Within BLYP, BaF$_{4}$Mn in Cmc2$_{1}$ is found to have a volume of the conventional unit cell of 409.9 Å³ and a number of atoms in the cell of 24. Within r2SCAN, CrGe$_{3}$La in P6$_{3}$/mmc is found to have a volume of the conventional unit cell of 198.3 Å³, a number of formula units Z of 2 and a volume per atom of 19.83 Å³. Within MACE-MPA-0 (machine-learned potential), CuLaOSe in P4/nmm is found to have a volume of the conventional unit cell (8 atoms) of 147.2 Å³. Within HSE06, CO$_{3}$Sr in R32 is found to have a volume of the conventional unit cell (hexagonal axes) of 219.3 Å³, a number of atoms in the cell of 15 and a volume per atom of 14.62 Å³. CuO in F-43m was studied in HISS, where its volume of the conventional unit cell equals 88.14 Å³ and its number of formula units Z equals 4. Within rev-vdW-DF2, BaO$_{4}$Sn$_{3}$ in Cm is found to have a volume of the conventional unit cell (16 atoms) of 295.6 Å³ and a volume per atom of 18.48 Å³. AlHf$_{2}$Ni$_{4}$Zn in P$\bar{3}$m1 was studied in r2SCAN, where its volume of the conventional unit cell (8 atoms) equals 112.9 Å³ and its volume per atom equals 14.11 Å³. Within r2SCAN+rVV10, ClN$_{2}$Sr$_{2}$ in C2/c is found to have a volume of the conventional unit cell of 390.8 Å³ and a number of formula units Z of 4. Within PBE, InNa in Pm$\bar{3}$m is found to have a volume of the conventional unit cell of 54.05 Å³ and a number of atoms in the cell of 2. Within PBEsol, delafossite AgScO2 in R-3m is found to have a volume of the conventional unit cell (hexagonal axes) of 162.9 Å³ and a number of formula units Z of 3. MoTa$_{7}$ in P4/mmm was studied in SevenNet-0 (machine-learned potential), where its volume of the conventional unit cell (Z = 1) equals 143.2 Å³. Within SevenNet-0 (machine-learned potential), CdPb$_{3}$S$_{2}$Te$_{2}$ in Cmm2 is found to have a volume of the conventional unit cell (Z = 2) of 488.3 Å³. Within r2SCAN, P$_{8}$Sr$_{5}$ in C2/m is found to have a volume of the conventional unit cell of 674.7 Å³, a number of atoms in the cell of 26 and a volume per atom of 25.95 Å³. BaIrO$_{6}$Sb in P312 was studied in HSE06, where its volume of the conventional unit cell equals 139.4 Å³ and its number of atoms in the cell equals 9. Within PBEsol, Cu$_{3}$Zr$_{4}$ in I4/mmm is found to have a volume of the conventional unit cell of 247.0 Å³ and a number of formula units Z of 2. ordered Ga$_{0.125}$Al$_{0.875}$Ta$_{2}$O$_{6}$ in Fmmm was studied in r2SCAN, where its volume of the conventional unit cell equals 3102 Å³ and its number of atoms in the cell equals 288. Cl$_{2}$CuNa in P4/mmm was studied in PBE, where its volume of the conventional unit cell (4 atoms) equals 78.07 Å³. Within MACE-MPA-0 (machine-learned potential), intermetallic LaAlBi₂ in No. 191 is found to have a volume of the conventional unit cell of 736.2 Å³, a number of atoms in the cell of 24 and a volume per atom of 30.68 Å³. Within PBE, K$_{2}$S$_{3}$Ti in C2/c is found to have a volume of the conventional unit cell (Z = 4) of 654.0 Å³. Within r2SCAN, SrMgGa4 in P-6m2 is found to have a volume of the conventional unit cell (6 atoms) of 126.7 Å³. bilayer nickelate La$_{3}$Ni$_{2}$O$_{6}$ was studied in r2SCAN, where its volume of the conventional unit cell (22 atoms) equals 301.6 Å³. BaO$_{7}$Ti$_{2}$Zr in C2 was studied in optB88-vdW, where its volume of the conventional unit cell equals 341.1 Å³ and its number of formula units Z equals 2. Within r2SCAN, Co$_{8}$HfY$_{3}$ in R3m is found to have a volume of the conventional unit cell (hexagonal axes, Z = 3) of 538.9 Å³. B$_{2}$FeO$_{6}$Y in R$\bar{3}$ was studied in PET-OMat-S (machine-learned potential) (remark: not the ground state), where its volume of the conventional unit cell (hexagonal axes) equals 318.6 Å³, its number of atoms in the cell equals 30 and its volume per atom equals 10.62 Å³. AuH$_{2}$Li in R$\bar{3}$m was studied in vdW-DF2, where its volume of the conventional unit cell (hexagonal axes) equals 146.1 Å³, its number of atoms in the cell equals 12 and its volume per atom equals 12.17 Å³. Within r2SCAN, AgBi$_{2}$RbSn in P3m1 is found to have a volume of the conventional unit cell of 188.4 Å³ and a number of formula units Z of 1. Within rVV10, As$_{3}$I$_{4}$PTe$_{4}$ in P3m1 is found to have a volume of the conventional unit cell (Z = 1) of 388.3 Å³. BGa$_{3}$P$_{3}$Sb in Amm2 was studied in MACE-MPA-0 (machine-learned potential), where its volume of the conventional unit cell (Z = 2) equals 323.1 Å³. Within r2SCAN, Na$_{2}$O$_{4}$Pd$_{3}$ in Immm is found to have a volume of the conventional unit cell of 219.5 Å³, a number of atoms in the cell of 18 and a volume per atom of 12.20 Å³. Al$_{5}$Au$_{4}$Zn$_{3}$ in P$\bar{4}$2m was studied in r2SCAN, where its volume of the conventional unit cell equals 217.8 Å³ and its number of atoms in the cell equals 12. Within PET-MAD-S 1.6 (machine-learned potential), F$_{6}$GaY in R$\bar{3}$ is found to have a volume of the conventional unit cell (hexagonal axes) of 349.6 Å³ and a number of atoms in the cell of 24. SnTi$_{2}$Zn in Pmmm was studied in PBEsol, where its volume of the conventional unit cell (Z = 1) equals 66.82 Å³ and its volume per atom equals 16.70 Å³.